Computed values

Sr4CaSi2 in C2/c by r2SCAN meta-GGA → volume of the unit cell 1016 Å³, number of formula units Z 4
Ti5VC3 in P31m by HSEsol → unit cell volume (Z = 1) 110.9 Å³
CsHf6O2(CN2)3F15 in Cm by r2SCANh → cell volume (66 atoms) 1038 Å³, volume per atom 15.73 Å³
AuCl3 in P21/c by HSE06 hybrid DFT → volume of the conventional unit cell (16 atoms) 536.8 Å³
La3Ni2Ge2 in Immm by GGA-PBEsol → unit cell volume (Z = 2) 318.6 Å³
zinc chloride in R-3m by PBE+D3(BJ) → unit-cell volume (hexagonal axes) 191.3 Å³, number of atoms in the cell 9
PtMn4 in I4/m by MS-B86bl (remark: not the ground state; doubtful) → unit cell volume (10 atoms) 113.4 Å³, volume per atom 11.34 Å³
KLi6AsS2 in R-3m by r2SCAN meta-GGA → cell volume (hexagonal axes, Z = 3) 501.6 Å³, volume per atom 16.72 Å³
Mn4Rh4CoIr3Si4 in P-43m by PET-OMat-S (machine-learned potential) → unit cell volume (16 atoms) 211.2 Å³
SnCd4Se2Te3 in R3m by HISS → conventional cell volume (hexagonal axes, 30 atoms) 791.4 Å³, volume per atom 26.38 Å³
LiFePb2O6 in R3 by r2SCAN meta-GGA (remark: doubtful: the run may have ended in a false, metastable or unconverged electronic or spin state) → conventional cell volume (hexagonal axes) 343.8 Å³, number of atoms in the cell 30
Li8PbO6 in R-3 by SevenNet-0 (machine-learned potential) → unit cell volume (hexagonal axes) 430.9 Å³, number of atoms in the cell 45, volume per atom 9.577 Å³
Na2La2Sb2O in Imm2 by MACE-MPA-0 (machine-learned potential) → cell volume V 384.9 Å³, number of atoms in the cell 14
Pt2SnSb2Te in P21 by r2SCAN meta-GGA → volume of the unit cell (12 atoms) 278.8 Å³
MgCdO2 in R3m by r2SCAN meta-GGA → unit-cell volume (hexagonal axes) 168.2 Å³, number of formula units Z 3, volume per atom 14.02 Å³
Ta2ZrMoP4 in P3m1 by vdW-DF3-opt1 → volume of the unit cell 127.9 Å³, number of atoms in the cell 8